First-principles data

- tetragonal ScFe₂BP in I4mm, No. 107: r2SCAN meta-GGA volume per atom 12.0 A^3/atom
- tetragonal NbCrC in P4/nmm, No. 129, double counting: fixed, bands: pbesol, kelvin: 600: PBEsol+DMFT at 600 K with a fixed double counting, paramagnetic calculated paramagnetic-phase band gap from dynamical mean-field theory 0.0 eV, DMFT mass enhancement 1.31, coefficient of the T-linear electronic heat capacity per formula unit in DMFT 6.2 mJ/(mol K²), maximum persistent local moment μ_loc (one Cartesian component, paramagnetic DMFT) 0.33 μ_B, maximum DMFT instantaneous local moment √⟨m_z²⟩ 2.05 μ_B
- Al₃NO₃ glass, germanium-for-aluminum substitution (GeAl), site average: HSE06 hybrid DFT (remark: this method missed its lab check in oxides; a learned potential made the glass) vertical charge transition level above the VBM, charge 0 to +1 0.96 eV, vertical charge transition level below the CBM, charge 0 to +1 3.61 eV, vertical charge transition level above the VBM, charge 0 to -1 4.29 eV, vertical charge transition level below the CBM, charge 0 to -1 0.28 eV, vertical charge transition level above the VBM, charge -1 to 0 0.88 eV, vertical charge transition level below the CBM, charge -1 to 0 3.69 eV
- triclinic C₂₀H₃₄N₄O₁₈U₂ in P1̄, No. 2: r2SCAN+rVV10 volume per atom 9.0 A^3/atom
- tetragonal CdCuO₂ in I4̄2d, No. 122: DFT-LDA calculated VBM–CBM gap 0.00 eV
- InVO₄-V, interstitial vanadium, growth conditions most conducive to defect formation: r2SCAN with HSE06 band edges (remark: further charges may be stable) E_form at the VBM (q = +4) -7.39 eV, E_form at the VBM (q = +3) -5.48 eV, E_form at the VBM (q = +2) -3.33 eV, E_form at the VBM (q = +1) -1.04 eV
- orthorhombic Ca₂HfO₄ in Pbam, No. 55: r2SCAN meta-GGA specific heat (300 K) 0.441 J/g·K
- K3NaNb4O12 in Im-3m, -1.2% biaxial strain in the (111) plane: DFT (PBEsol) energy relative to the unstrained structure 4.026 meV atom⁻¹, mean in-plane stress (negative in compression) -4.066 GPa
- nickelaustinite (CaNi(AsO₄)(OH)): r2SCAN+U and HSE06 highest longitudinal-optic (LO) polar mode frequency 3528 cm⁻¹
- wolframite-type ScNbO4 in P2/c, holes: HSE06 + spin-orbit coupling 300 K Seebeck coefficient when doped to 1e+18 carriers per cubic centimeter 755 uV/K, 300 K Seebeck coefficient when doped to 1e+19 carriers per cubic centimeter 556 uV/K, 300 K Seebeck coefficient when doped to 1e+20 carriers per cubic centimeter 360 uV/K, 300 K Seebeck coefficient when doped to 1e+21 carriers per cubic centimeter 176 uV/K
- orthorhombic La₂Mg₄NiIr in Amm2, No. 38: r2SCAN meta-GGA elastic stiffness constant C44 16.6 GPa, elastic stiffness constant C55 35.1 GPa, elastic stiffness constant C66 53.7 GPa
- IGTO glass (Sn:In:Ga = 38:36:26): r2SCAN+rVV10 (remark: a learned potential made the glass) optical relative permittivity ε_opt 4.19, ε(0) 14.8
- tetragonal Co₃(AsO₄)₂ in I4̄, No. 82: r2SCAN+U in-plane (ab) electron effective mass 0.38 m0, c-axis electron effective mass 0.45 m0
- monoclinic Fe₂PtO in C2, No. 5: r2SCAN meta-GGA iron 3d density of states at the Fermi energy per eV per iron atom 0.35, platinum 5d density of states at the Fermi energy per eV per platinum atom 0.19, oxygen 2p density of states at the Fermi energy per eV per oxygen atom 0.063
- tetragonal ordered CdGe₀.₅Si₀.₅As₂ in I4̄, No. 82, neutral silicon vacancy defect (VSi), Si-rich: r2SCAN+rVV10 (remark: ends as As on Si's site beside a vacancy of As) defect formation energy 1.98 eV
- orthorhombic Cs₂PdH₃Cl in Amm2, No. 38: DFT (PBEsol) (remark: without LO-TO splitting) highest-frequency Γ mode without LO–TO splitting 2001 cm⁻¹